Simulation summary

[DFT-PBE] CsI (Fm-3m): unit cell volume (8 atoms) = 484.2 Å³
[DFT-PBE] SrHgSn (P6_3mc): conventional cell volume (6 atoms) = 179.5 Å³